Calculated properties

Crystal & Space group & Case & Theory & Lattice thermal conductivity along the c axis at 300 K (BTE, r2SCAN) [W m⁻¹ K⁻¹] \\
\hline
ordered In0.5Ga0.5S & #160 & temperature: 300 & r²SCAN+rVV10 & 1.80 \\